Computed values

Cs2Lu7CCl18 (space group R-3, #148) / r²SCAN+rVV10 / magnetic moment on the carbon atom: -0.04 μB